Calculated properties

* hexagonal CsOsO3 (P6_3/mmc, No. 194): r2SCAN meta-GGA energy of formation -1.42 eV per atom